Calculations on a neutral vacancy on the F sublattice in monoclinic TeOF2 [#4] (Wyckoff position 2a at (0.28, 0.38, 0.58), F-rich limit) with r2SCAN yield an unrelaxed defect formation energy of 4.27 eV and a ΔM_tot of 1 μB. With r2SCAN, we obtain for a neutral vacancy on the Sn sublattice in orthorhombic Ba3Sn5 [#63] (Wyckoff position 4c at (0, 0.55, 0.25), Sn-rich limit) an unrelaxed defect formation energy of 1.02 eV. With r2SCAN, we obtain for a neutral vacancy on the O sublattice in cubic barium titanate [#221] (O-rich) (remark: Another defect let the crystal relax to a form that is 6 meV per atom lower, so the crystal is unstable at 0 K, and these numbers are for the undistorted form) an unrelaxed defect formation energy of 6.36 eV and a ΔM_tot of 0.0 μB. With r2SCAN, we obtain for a neutral Pr vacancy in Pr2O3 [Ia-3] (site 24d at 0.28 0 0.25, Pr-rich) an unrelaxed defect formation energy of 14.86 eV and a change in net magnetisation with 4f moments omitted of 1 μB.